Simulation summary

monoclinic Na4MnNiCl8 (space group P2/m, monoclinic)
functional: PBE
unit cell volume: 315.1 Å³
number of formula units Z: 1

triclinic InV3O8 (space group P1, triclinic)
functional: r²SCAN+U
unit cell volume (12 atoms): 148.8 Å³

Pt7Mg (space group Fm-3m)
functional: optB86b-vdW
unit cell volume (32 atoms): 489.9 Å³
volume per atom: 15.31 Å³

tetragonal GaAlP2 (space group P-4m2, tetragonal)
functional: r²SCAN+rVV10
unit cell volume: 81.00 Å³
number of formula units Z: 1
volume per atom: 20.25 Å³

ZnCN2 (space group I-4m2)
functional: r²SCAN+rVV10
unit cell volume: 102.5 Å³
number of atoms in the cell: 8

monoclinic In2Al2SSe3 (space group Pm, monoclinic)
functional: PBEsol+D3(BJ)
unit cell volume: 199.6 Å³
number of atoms in the cell: 8

rock-salt yttrium monotelluride (space group Fm-3m, cubic)
functional: r²SCAN+rVV10
unit cell volume: 231.3 Å³
number of formula units Z: 4

Heusler TiFe2Sn (space group Fm-3m, cubic)
functional: LDA
unit cell volume (16 atoms): 207.2 Å³

post-aragonite SrCO3 (space group Pmmn)
functional: r²SCAN
unit cell volume: 116.3 Å³
number of atoms in the cell: 10

tetragonal CdSiN2 (space group I-42d, tetragonal)
functional: HSE06
unit cell volume: 188.0 Å³
number of formula units Z: 4
volume per atom: 11.75 Å³

thortveitite-type indium germanate
functional: PBEsol
unit cell volume (Z = 2): 286.5 Å³

tetragonal Ag (silver) (space group I4/mmm, tetragonal)
functional: PET-OMat-S (machine-learned potential)
unit cell volume: 35.83 Å³
number of atoms in the cell: 2
volume per atom: 17.92 Å³

orthorhombic ZnGa4ON4 (space group Imm2, orthorhombic)
functional: HSE06
unit cell volume (Z = 2): 231.2 Å³

hexagonal Ti3C2Ge (space group P63/mmc, hexagonal)
functional: PET-OMAD-S (machine-learned potential)
unit cell volume (12 atoms): 144.0 Å³

rhombohedral Li4Rh2HgPb (space group R3m, rhombohedral)
functional: PBEsol
unit cell volume (hexagonal axes): 372.1 Å³
number of formula units Z: 3

NbGe2 (space group Fddd)
functional: r²SCAN+rVV10
unit cell volume (24 atoms): 387.8 Å³

tetragonal NbN (niobium nitride) (space group I41md, tetragonal)
functional: PET-OMat-S (machine-learned potential)
unit cell volume: 88.97 Å³
number of formula units Z: 4
volume per atom: 11.12 Å³

trigonal V7S8 (space group P-3m1, trigonal)
functional: PBE
unit cell volume: 221.2 Å³
number of atoms in the cell: 15

orthorhombic Ta2WVC4 (space group Pmm2, orthorhombic)
functional: SevenNet-l3i5 (machine-learned potential)
unit cell volume: 85.85 Å³
number of atoms in the cell: 8
volume per atom: 10.73 Å³

As2GeO5 (space group Cmc21)
functional: MACE-MPA-0 (machine-learned potential)
unit cell volume (32 atoms): 522.9 Å³

tetragonal IrZn2 (space group P4/mmm, tetragonal)
functional: r²SCAN
unit cell volume (Z = 1): 50.16 Å³

rhombohedral YIn3O6 (space group R3, rhombohedral)
functional: PET-OMat-S (machine-learned potential)
unit cell volume (hexagonal axes): 409.8 Å³
number of formula units Z: 3
volume per atom: 13.66 Å³

monoclinic Mo2SSeTe2 (space group Cm, monoclinic)
functional: rVV10
unit cell volume: 555.8 Å³
number of atoms in the cell: 24
volume per atom: 23.16 Å³

cubic Hf3Ge (space group Pm-3m, cubic)
functional: PBEsol
unit cell volume: 76.81 Å³
number of atoms in the cell: 4
volume per atom: 19.20 Å³

orthorhombic LaSb2 (lanthanum diantimonide) (space group Cmcm, orthorhombic)
functional: r²SCAN
unit cell volume: 360.8 Å³
number of formula units Z: 4

PbSi3Ge4 (space group Pm)
functional: PET-OMat-S (machine-learned potential)
unit cell volume (8 atoms): 195.4 Å³
volume per atom: 24.42 Å³

triclinic Na6U2Mo4O21 (space group P-1, triclinic)
functional: r²SCAN
unit cell volume (Z = 1): 466.0 Å³

cubic Li2CdF6 (space group Fm-3m, cubic)
functional: LDA
unit cell volume: 431.3 Å³
number of formula units Z: 4

triclinic C6H6CdINO3 (space group P-1, triclinic)
functional: r²SCAN+rVV10
unit cell volume: 454.0 Å³
number of atoms in the cell: 36
volume per atom: 12.61 Å³

LiBiO2 (space group Ibam)
functional: r²SCAN
unit cell volume: 469.4 Å³
number of formula units Z: 8

monoclinic Ti2SiO6 (space group C2, monoclinic)
functional: PBE
unit cell volume (18 atoms): 322.0 Å³

AgMg5 (space group I4/mcm)
functional: r²SCAN
unit cell volume (Z = 4): 538.8 Å³